{"formula": "tetragonal CsAuCl3 perovskite", "sg": "I4/mmm", "xc": "HSEsol", "unit cell volume (20 atoms) [Å³]": 599.2, "volume per atom [Å³]": 29.96}
{"formula": "AlPdMo3Ti3", "sg": "#146", "xc": "PBEsol", "unit cell volume (hexagonal axes) [Å³]": 366.1, "number of atoms in the cell": 24}
{"formula": "PdNiCa2O6", "sg": "#12", "xc": "r2SCAN", "unit cell volume [Å³]": 211.6, "number of formula units Z": 2}
{"formula": "Cd3Mg2Se3Te2", "sg": "#160", "xc": "r2SCAN", "unit cell volume (hexagonal axes) [Å³]": 912.3, "number of formula units Z": 3, "volume per atom [Å³]": 30.41}
{"formula": "Pd2GaTe", "sg": "P21/c", "xc": "r2SCAN", "unit cell volume [Å³]": 304.6, "number of formula units Z": 4}
{"formula": "CuO", "sg": "#131", "xc": "BLYP", "unit cell volume (Z = 2) [Å³]": 46.89, "volume per atom [Å³]": 11.72}
{"formula": "SnAuNi2", "sg": "#225", "xc": "PET-OMAD-S (machine-learned potential)", "unit cell volume [Å³]": 225.9, "number of formula units Z": 4}
{"formula": "ZnCu4", "sg": "#187", "xc": "PBE", "unit cell volume (Z = 2) [Å³]": 124.5, "volume per atom [Å³]": 12.45}
{"formula": "InAl3", "sg": "#221", "xc": "revPBE", "unit cell volume [Å³]": 77.51, "number of formula units Z": 1}
{"formula": "RuV2Si6", "sg": "#70", "xc": "r2SCAN", "unit cell volume [Å³]": 900.0, "number of atoms in the cell": 72}
{"formula": "HfZr3S8", "sg": "P-4m2", "xc": "PBEsol", "unit cell volume [Å³]": 239.2, "number of formula units Z": 1, "volume per atom [Å³]": 19.93}
{"formula": "NaY3Zr2C4", "sg": "R-3m", "xc": "r2SCAN", "unit cell volume (hexagonal axes, 30 atoms) [Å³]": 570.0}
{"formula": "Cu9O10", "sg": "C2/m", "xc": "r2SCAN+U+rVV10", "unit cell volume (38 atoms) [Å³]": 400.9, "volume per atom [Å³]": 10.55}
{"formula": "YB12", "sg": "Fm-3m", "xc": "r2SCAN", "unit cell volume (Z = 4) [Å³]": 420.2, "volume per atom [Å³]": 8.080}
{"formula": "Cu4TiTe2S2", "sg": "Fmm2", "xc": "HSE06", "unit cell volume (36 atoms) [Å³]": 756.4}
{"formula": "Co7Mo3Ta3", "sg": "#160", "xc": "MACE-MPA-0 (machine-learned potential)", "unit cell volume (hexagonal axes) [Å³]": 509.5, "number of formula units Z": 3}